* I-42d CuAlSe2(110) on P4mm BaTiO3(110): r2SCAN+rVV10 work of separation 1.42 J/m², shortest distance across 1.87 Å, interface dipole 1.77 eV
* Cs2NbBr5Cl (space group I4mm, #107): r2SCAN+rVV10 band centre from the valence band top (filled shells, Cl 3p) -4.02 eV
* LaPd2In2 (space group P21/m): r2SCAN interband ε2 (3 eV) 8.4, interband ε2 (5 eV) 6.8
* Pd3Te4 (space group C2/m, #12): r2SCAN phonon-limited resistivity at 300 K 36.5 μΩ cm
* U2Rh2In (space group P4/mbm, #127): r2SCAN field gradient Vzz (Rh) -13.0 ×10²¹ V/m², field gradient's asymmetry (Rh) 0.52, field gradient Vzz (In) 7.69 ×10²¹ V/m², field gradient's asymmetry (In) 0.00, quadrupole coupling size (In) 143 MHz, highest NQR line (In) 23.9 MHz
* Sr3Sb2 (space group I-42d, #122): r2SCAN+rVV10 energy above hull 17 meV/atom, cohesive energy 3.52 eV/atom, density 4.47 g/cm³, formation energy with spin-orbit coupling -1.241 eV/atom
* interface of Hg0.3125Mg0.6875Se0.8125Te0.1875 with Al0.75In0.25Sb, coherently strained to (110)-oriented GaSb: HSE06+SOC (remark: this method failed a lab check: barrier for electrons) electron barrier from the first layer into the second 0.751 eV
* As2Se3 (space group C2/m, #12), antisite Se on the As sublattice (Se_As), most favourable growth environment for this defect, position 4i, (x, y, z) = (0.12, 0, 0.43): r2SCAN+rVV10 with HSE06 band edges formation energy with Fermi level in mid gap 0.76 eV
* Ti6Mn5Rh (space group Immm): r2SCAN electrons per atom (filled shells, Ti 3d) 2.9, band centre from the Fermi level (filled shells, Ti 3d) -1.87 eV, electrons per atom (filled shells, Mn 3d) 5.9, band centre from the Fermi level (filled shells, Mn 3d) -1.80 eV, electrons per atom (filled shells, Rh 4d) 8.3, band centre from the Fermi level (filled shells, Rh 4d) -3.51 eV
* CeAcTaN4 (space group Cmcm): r2SCAN energy above hull 53 meV/atom, cohesive energy 6.44 eV/atom, density 9.39 g/cm³, formation energy with spin-orbit coupling -1.490 eV/atom
* P-3m1 SiTe2(01-11) on Pna21 CdP2(100): r2SCAN+rVV10 (remark: this method failed a lab check: work of separation) work of separation 0.508 J/m²
* Li3Au4Al (space group I4/mmm, #139): r2SCAN field gradient Vzz (Al) -0.09 ×10²¹ V/m², field gradient's asymmetry (Al) 0.00, quadrupole coupling size (Al) 0.334 MHz, highest NQR line (Al) 0.100 MHz
* Cs4KAu5 (space group P4/mmm, #123): r2SCAN field gradient Vzz (K) 1.66 ×10²¹ V/m², field gradient's asymmetry (K) 0.00, quadrupole coupling size (K) 2.42 MHz, highest NQR line (K) 1.21 MHz
* La6Pd13Zn4 (space group Im-3m, #229), isolated Ca solute atom: r2SCAN (remark: it replaces La; with a chemical potential of -1.28 eV for the replaced atom) heat of solution from its element -0.85 eV
* zirconium triselenide monolayer supported on platinum (111): r2SCAN+rVV10 (remark: the sheet didn't stay whole) unrelaxed work of separation 1.78 J/m², spacing 2.42 Å, work function of the contact 5.80 eV, change of vacuum level on adding the sheet -0.826 eV
* BiInO3 (space group Pna2_1, #33): HSE06, with r2SCAN's spin-orbit correction calculated band gap in the cell 3.77 eV